formula & symmetry & case & method & result \\
\hline
NbZr2TiN4 (niobium zirconium titanium nitride) & Pmm2 & - & SevenNet-l3i5 (machine-learned potential) & atomic volume 11.2 A^3/atom \\
GeSe2O6 & P2_1/c & under biaxial strain of -1% in the (100) plane & r2SCAN & lowest q = 0 optical phonon frequency ν_opt (minus sign if imaginary) 80.84 cm^-1; relative permittivity εr (electronic contribution, averaged over directions) 3.370; polarization-averaged long-wavelength refractive index 1.836 \\
gallium sesquitelluride (Ga2Te3) & I4_1md & under biaxial strain of +1.5% in the (001) plane & PBEsol & lowest q = 0 optical phonon frequency ν_opt (minus sign if imaginary) 25.53 cm^-1 \\
intermetallic Mg2AgZn2 & C2/c & - & r2SCAN & optical reflectivity R at 450 nm 80 %; optical reflectivity R at 550 nm 78 %; optical reflectivity R at 633 nm 78 %; optical reflectivity R at 650 nm 77 % \\